Q: What does r²SCAN give for wurtz-stannite copper zinc silicon sulfide?
A: The n_a is 2.538, the n (E ∥ b) is 2.592 and the refractive index n_c (E ∥ c) is 2.634.

Task: estimate the HSE06 + spin-orbit coupling result for electrons in CaAl2Si2-type BaMg2As2 (P-3m1).
Answer: absolute Seebeck coefficient S(T = 300 K) at doping level N = 1e+18 cm⁻³ -517 uV/K, absolute Seebeck coefficient S(T = 300 K) at doping level N = 1e+19 cm⁻³ -321 uV/K, absolute Seebeck coefficient S(T = 300 K) at doping level N = 1e+20 cm⁻³ -142 uV/K and absolute Seebeck coefficient S(T = 300 K) at doping level N = 1e+21 cm⁻³ -38 uV/K

Q: What does r²SCAN give for tetragonal Au4La3Ca (I4/mmm)?
A: The product of resistivity and electron mean free path along the least favourable axis is 15.3 ×10⁻¹⁶ Ω m².

Q: What does r2SCAN+rVV10 give for amorphous Ga–Ge–Si–Te (14 at.% Ga, 27 at.% Ge, 13 at.% Si and 46 at.% Te) (remark: a learned potential made the glass; this method failed its lab check; its conductivities tend to be low)?
A: The Allen-Feldman thermal conductivity at 600 K is 0.158 W/mK.

Q: What does r2SCAN+rVV10 give for monoclinic PtCeCl6 (C2/m)?
A: The energy above hull (E_hull) is 122 meV/atom, the E_coh per atom is 3.87 eV atom⁻¹, the crystallographic density D_x is 4.18 g cm⁻³ and the formation energy with SOC is -1.576 eV atom⁻¹.

Task: estimate the r²SCAN result for the neutral point defect V_Pb (site 1 of 4) in rhombohedral Pb4Mg3S3Se4 (R3m) (42-atom cell).
Answer: mean outward displacement of first-shell atoms from the defect site 0.075 Å and maximum atomic displacement in the host lattice 0.156 Å

Task: estimate the r²SCAN result for monoclinic Nb4Ta2Ti5 (C2/m).
Answer: electronic DOS at the Fermi energy 1.45 per eV per atom

Q: What does r2SCAN+rVV10 give for monolayer WS2 on Al(110)?
A: The unrelaxed work of separation W_sep is 0.550 J m-2, the vertical separation d_z at the interface is 2.55 Å and the contact work function is 3.99 eV.

Task: estimate the r²SCAN result for tetragonal TlCs3F6 (I4/mmm) (remark: has imaginary modes; without LO-TO splitting).
Answer: highest-frequency Γ mode without LO–TO splitting 482 1/cm

Task: estimate the HSE06 + spin-orbit coupling result for hole carriers in triclinic Nb2Li6O7 (P-1).
Answer: (PF/τ)_max (300 K) 24 ×10¹⁰ W/(m K² s), (PF/τ)_max (600 K) 46 ×10¹⁰ W/(m K² s) and (PF/τ)_max (900 K) 58 ×10¹⁰ W/(m K² s)

Task: estimate the r2SCAN shifted to the HSE06 gap result for rhombohedral BiAlO3 (R3c).
Answer: index of refraction at 589 nm for light polarized perpendicular to the c-axis 2.38 and index of refraction for c-polarized light (589 nm) 2.32

Q: What does r²SCAN give for monoclinic HfAlMn2SiN5 (P21)?
A: The net magnetic moment μ is 0.00 μ_B/atom.

Task: estimate the r²SCAN result for Ba5Nb2O10 (Cmc21).
Answer: calculated band gap of the nonpolar reference structure 2.62 eV

Task: estimate the r²SCAN result for MgTaPt2 (Pmm2).
Answer: N(E_F) including spin-orbit coupling 0.54 per eV per atom and SOC-corrected cohesive energy 5.63 eV atom⁻¹

Task: estimate the r²SCAN result for NiSn6Bi (C2/m).
Answer: near-Fermi-level density of states (DOS, window half-width ≈ 0.4 eV) 0.439 states/eV per atom

Q: What does r2SCAN+rVV10 give for monoclinic HgAgI (Pm)?
A: The n(Ag 4d) per atom summed over filled states is 9.9, the band center ε_4d − E_VBM of occupied Ag states is -3.68 eV, the n(Hg 5d) per atom summed over filled states is 10, the band center ε_5d − E_VBM of occupied Hg states is -6.09 eV, the n(I 5p) per atom summed over filled states is 5.5 and the band center ε_5p − E_VBM of occupied I states is -2.66 eV.

Q: What does r²SCAN give for BaPt5Sn2 (Immm)?
A: The NN Pt–Sn separation is 2.62 Å and the NN Ba–Pt separation is 3.42 Å.

Task: estimate the GGA-PBEsol result for YFeC2 (P4/nmm) (on the lattice of LuFeC2).
Answer: net magnetic moment μ 0.18 μ_B/atom

Q: What does r2SCAN+rVV10 give for the Ag(111)–Bi2O3(−101) interface (remark: this method failed a lab check: a work of adhesion's change between two substrates)?
A: The interfacial cleavage energy is 0.640 J m-2, the effective work of adhesion min(W_sep, 2γ_metal) is 0.637 J m-2 and the contact angle θ is 119 °.

Task: estimate the r2SCAN+rVV10 result for Mg5Te4S (P3m1).
Answer: Mg-projected mean phonon frequency 231 1/cm, Te-projected mean phonon frequency 94 1/cm and S-projected mean phonon frequency 199 1/cm

Task: estimate the r²SCAN result for tetragonal AlVTi2C (P4/mmm).
Answer: n(Ti 3d) per atom summed over filled states 2.9, barycentre of the filled part of the Ti 3d band referenced to the Fermi energy -2.22 eV, n(V 3d) per atom summed over filled states 3.8, barycentre of the filled part of the V 3d band referenced to the Fermi energy -1.94 eV, n(Al 3p) per atom summed over filled states 2.6 and barycentre of the filled part of the Al 3p band referenced to the Fermi energy -2.49 eV

Q: What does r²SCAN give for monoclinic Ti2ScRbO6 (C2/c)?
A: The NN Ti–O separation is 1.79 Å, the NN Sc–O separation is 1.97 Å and the NN Rb–O separation is 2.85 Å.

Task: estimate the r2SCAN+rVV10 result for C2/c Nb2O5(111) on C2/c SrGeO3(10-1).
Answer: work of separation (WoS) 1.07 J m-2, minimum interfacial distance 1.93 Å and dipole potential step across the interface 0.834 eV

Task: estimate the GGA-PBEsol result for the (100) face of tetragonal PtCoZr4 (I422) (9.7 Å film).
Answer: E_vac − E_F 3.08 eV

Task: estimate the r2SCAN+U shifted to the HSE06 gap result for Ga2UBr6 (P21/c).
Answer: calculated optical absorption onset relative to E_g 0.41 eV, direct absorption onset at α = 10 μm⁻¹ 4.10 eV, 589 nm absorption coefficient due to k-conserving transitions 0.00 per μm and limiting efficiency of a 0.5-micrometre-thick solar cell based on the direct absorption spectrum 5.7 %

Task: estimate the r2SCAN with HSE06 band edges result for Zn on Si's site in diamond cubic Si (Fd-3m) (in the growth that favours it most) (remark: further charges may be stable).
Answer: charge-state 0 formation energy (E_F at the VB maximum) 2.26 eV, charge-state -1 formation energy (E_F at the VB maximum) 2.71 eV and charge-state -2 formation energy (E_F at the VB maximum) 3.36 eV

Task: estimate the PBEsol+D3 result for CdCl2-type magnesium chloride (+5.4% shear strain between [1-100] and [11-20]).
Answer: lowest Γ-point phonon frequency excluding acoustic modes (imaginary reported as negative) 158.2 1/cm

Task: estimate the HSE06 + spin-orbit coupling result for hole carriers in monoclinic germanium arsenide.
Answer: absolute Seebeck coefficient S(T = 600 K) at doping level N = 1e+18 cm⁻³ 552 uV/K, absolute Seebeck coefficient S(T = 600 K) at doping level N = 1e+19 cm⁻³ 354 uV/K, absolute Seebeck coefficient S(T = 600 K) at doping level N = 1e+20 cm⁻³ 163 uV/K and absolute Seebeck coefficient S(T = 600 K) at doping level N = 1e+21 cm⁻³ 40 uV/K

Task: estimate the GW (G0W0@r2SCAN) result for tetragonal ordered ZnTe0.2Se0.8 (I-4m2).
Answer: calculated bandgap 2.36 eV

Task: estimate the r²SCAN result for monoclinic RhSbP (P21/c).
Answer: ε_∞ 23.1, ionic part of the relative permittivity 8.35, refractive index n 4.80, birefringence 0.313, sub-bandgap reflectance 0.429 and electronic polarisability 11.7 Å³ per formula unit

Task: estimate the r²SCAN result for RaScF5 (Cmcm).
Answer: cell volume per atom 14.3 Å3/atom

Task: estimate the r²SCAN result for the (10-10) face of hexagonal PtY2Si3 (P6/mmm) (a half-occupied layer of Y termination above 2 Si).
Answer: tensile surface stress τ averaged over in-plane directions 0.9 N/m